First-principles data

[r²SCAN] LaAg₄Al (Cmmm, #65): nearest-neighbour bond length d(Ag–Al) = 2.74 Å, nearest-neighbour bond length d(La–Ag) = 3.22 Å
[r²SCAN] Zr₃AgO (Cmcm, #63): nearest-neighbour bond length d(Zr–O) = 2.26 Å, nearest-neighbour bond length d(Zr–Ag) = 2.89 Å
[r²SCAN] LaW₂Si₂C (P4/mmm, #123): nearest-neighbour bond length d(W–C) = 2.11 Å, nearest-neighbour spacing d(Si–Si) = 2.46 Å, nearest-neighbour bond length d(La–C) = 2.75 Å
[r²SCAN] Ca₃ZnON₂ (P4/mmm, #123): nearest-neighbour bond length d(Zn–N) = 1.82 Å, nearest-neighbour bond length d(Ca–O) = 2.29 Å, nearest-neighbour bond length d(Ca–N) = 2.48 Å
[r2SCAN+U] Cu₆IrO₈Cl (Fm3̄m, #225): nearest-neighbour bond length d(Cu–O) = 1.92 Å, nearest-neighbour bond length d(Ir–O) = 2.11 Å, nearest-neighbour bond length d(Cu–Cl) = 3.20 Å
[r²SCAN] Nb₄W₃Rh (Pmmm, #47): nearest-neighbour bond length d(Nb–W) = 2.75 Å, nearest-neighbour bond length d(Nb–Rh) = 2.78 Å
[r²SCAN] Cs₂CaF₄ (I4/mmm, #139): nearest-neighbour bond length d(Ca–F) = 2.25 Å, nearest-neighbour bond length d(Cs–F) = 2.97 Å
[r2SCAN+rVV10] C20H18Cl4N8Pd2 (P-1): nearest-neighbour bond length d(C–H) = 1.07 Å, nearest-neighbour bond length d(C–N) = 1.33 Å, nearest-neighbour spacing d(C–C) = 1.38 Å, nearest-neighbour bond length d(Pd–N) = 2.02 Å, nearest-neighbour bond length d(Pd–Cl) = 2.29 Å